First-principles data

r²SCAN+rVV10 gives Mg2PtBe [P63/mmc, hexagonal] a total spin moment of 0.00 μB per formula unit.
rev-vdW-DF2 predicts that Pd3Te2 [Cmcm, orthorhombic] has a total spin moment of 0.00 μB per formula unit.
AM05 predicts that Ba2FeMoSe6 [I4/m, tetragonal] (remark: doubtful; another spin order may be lower) has a total spin moment of 1.91 μB per formula unit.
r2SCAN meta-GGA gives Ti6Ni5Pd [C2/m, monoclinic] a total spin moment of 0.00 μB per formula unit.
DFT (PBE) predicts that Ba2Ta4O11 [Pm, monoclinic] has a total spin moment of 0.00 μB per formula unit.
r2SCAN meta-GGA gives TaMnCo2 [Fm-3m, cubic] a total spin moment of 6.0 μB per formula unit.
r2SCAN meta-GGA gives V2TcRu [Fm-3m] a total spin moment of 0.65 μB per formula unit.
LAK predicts that Sr2ZrRuO6 [I4/m, tetragonal] (remark: another spin order may be lower) has a total spin moment of 2.0 μB per formula unit.
r2SCAN meta-GGA gives Sc2In3 [P4/m] (remark: the magnetic order is undecided) a total spin moment of 0.33 μB per formula unit.
r2SCAN meta-GGA predicts that Ca5Tm10H4O10F16 [P-3m1] (remark: 4f moments left out) has a total spin moment of 0.00 μB per formula unit.
r2SCAN meta-GGA predicts that Zr3SnC [Pm-3m, cubic] has a total spin moment of 0.00 μB per formula unit.
OFR2 predicts that MnCoFe6Pd2Ni2 [Pm, monoclinic] (remark: another spin order may be lower) has a total spin moment of 22.35 μB per formula unit.
BEEF-vdW gives EuAg2Ga2 [I4/mmm, tetragonal] (remark: another spin order may be lower) a total spin moment of 7.21 μB per formula unit.
r2SCAN meta-GGA predicts that BaAuGaSe3 [Pccn] has a total spin moment of 0.00 μB per formula unit.
r2SCAN meta-GGA gives Zr2FeIn [P4/mmm] (remark: doubtful: it relaxed to a cell whose proportions differ from the given one's by over 8%) a total spin moment of 0.94 μB per formula unit.
HSE06 hybrid DFT predicts that CuFeRh4O8 [F-43m, cubic] has a total spin moment of 5.00 μB per formula unit.
r²SCAN+rVV10 predicts that Zn4Ta2O9 [P-3c1, trigonal] has a total spin moment of 0.00 μB per formula unit.
DFT (PBEsol) gives YAuZn [Pnma, orthorhombic] a total spin moment of 0.00 μB per formula unit.
DFT-LDA gives Co2FeSi [Fm-3m] a total spin moment of 4.74 μB per formula unit.
DFT (PBEsol) predicts that Tl2Sb2O(PO4)2 [P21/c, monoclinic] has a total spin moment of 0.00 μB per formula unit.
r2SCAN meta-GGA gives Ba2YPd3 [Cmcm, orthorhombic] a total spin moment of 0.00 μB per formula unit.
r²SCAN+rVV10 predicts that Y3CoTe [P21/m, monoclinic] has a total spin moment of 0.00 μB per formula unit.
r2SCAN meta-GGA gives Cs2AgBaCl6 [Fm-3m, cubic] a total spin moment of 1.0 μB per formula unit.
r2SCAN meta-GGA predicts that CaNi3Cu2 [P6/mmm, hexagonal] (remark: the magnetic order is undecided) has a total spin moment of 0.60 μB per formula unit.
HSE06 hybrid DFT predicts that Mg4Ti3O10 [I41/a, tetragonal] has a total spin moment of 0.00 μB per formula unit.
r2SCAN meta-GGA predicts that SrCaCuO3 [Imm2] has a total spin moment of 0.00 μB per formula unit.
PBEsol+SOC gives Ba2TiMnO6 [Fm-3m, cubic] (remark: not the ground state) a total spin moment of 3.00 μB per formula unit.
rMS-RPBEl gives NbVS2Se2 [P-3m1] (remark: another spin order may be lower) a total spin moment of 1.15 μB per formula unit.
SOGGA11 predicts that VGeO4 [Pmmm, orthorhombic] has a total spin moment of 0.94 μB per formula unit.
r²SCAN+rVV10 gives Li2MgB4C4 [P21/m, monoclinic] a total spin moment of 0.00 μB per formula unit.
r²SCAN+rVV10 gives K2Hf3Pd9As3P4 [Pm, monoclinic] a total spin moment of 0.00 μB per formula unit.
r2SCAN meta-GGA gives BaMnTaN3 [Pnma, orthorhombic] a total spin moment of 0.00 μB per formula unit.